compound & symmetry & system & functional & calculated electronic band gap [eV] & experiment \\
\hline
AuGaSTe & I212121 & on the lattice of AgGaSTe & HISS & 1.09 & - \\
LaVO3 & Imma & - & HSE06 hybrid DFT & 2.46 & LaVO3 (perovskite, Pnma): optical gap 1.0 eV (approximate value) \\